Simulation summary

crystal, symmetry, functional, result
Ti4IrCu3, P4mm, r²SCAN-L, unit cell volume (Z = 1) 117.0 Å³
tellurium, Pm-3m, r²SCAN+rVV10, unit cell volume (1 atom) 31.91 Å³
potassium sulphide, Fm-3m, WC, unit cell volume (Z = 4) 393.1 Å³
Cu4Zn5Ga, C2/m, r2SCAN, unit cell volume (Z = 2) 274.2 Å³; volume per atom 13.71 Å³
RbLiZrF6, P4/nmm, r2SCAN, unit cell volume 287.3 Å³; number of atoms in the cell 18
WNi2Si3, Pmc21, PET-OMat-S (machine-learned potential), unit cell volume (12 atoms) 156.6 Å³; volume per atom 13.05 Å³
KScHf2O6, Amm2, MACE-MPA-0 (machine-learned potential), unit cell volume 281.4 Å³; number of formula units Z 2
Pb3Mg2Nb4O18, P21, r2SCAN, unit cell volume (54 atoms) 665.3 Å³
HfSSe, P3m1, vdW-DF-cx, unit cell volume 68.94 Å³; number of formula units Z 1; volume per atom 22.98 Å³
Ba2GeO3, P21/c, r²SCAN+rVV10, unit cell volume (24 atoms) 452.9 Å³
Sr2GdBiO6, P21/c, r2SCAN, unit cell volume (Z = 2) 302.4 Å³
HfNiAs, Pnma, r2SCAN, unit cell volume 179.3 Å³; number of formula units Z 4
Mo3MnAl2C2, P3m1, PBEsol, unit cell volume 99.94 Å³; number of atoms in the cell 8
La4InSbS9, P41212, r²SCAN+D4, unit cell volume 3007 Å³; number of atoms in the cell 120
HfO2, Pca21, PW91, unit cell volume (12 atoms) 135.0 Å³
Ga3N2, P3m1, r2SCAN, unit cell volume (Z = 2) 129.2 Å³
La3Zn2Si, P4/mmm, SevenNet-l3i5 (machine-learned potential), unit cell volume (Z = 1) 157.4 Å³; volume per atom 26.23 Å³
Pr2NpO6, Pnnm, r2SCAN, unit cell volume 328.3 Å³; number of atoms in the cell 18; volume per atom 18.24 Å³
BaTa4C6, P4/mmm, vdW-DF3-opt2, unit cell volume 165.1 Å³; number of formula units Z 1
TiCl2, R3m, optB88-vdW, unit cell volume (hexagonal axes) 174.0 Å³; number of atoms in the cell 9
rhenium triboride, R-3m, HSE06, "unit cell volume (hexagonal axes, 24 atoms) 215.3 Å³"
cubic Cs2NaFeF6, -, PBEsol, unit cell volume (40 atoms) 650.5 Å³
CaSc2FeO6, R-3, PET-OMat-S (machine-learned potential), "unit cell volume (hexagonal axes, 30 atoms) 379.8 Å³; volume per atom 12.66 Å³"
W6MoRh, Cmmm, r2SCAN, unit cell volume 250.1 Å³; number of formula units Z 2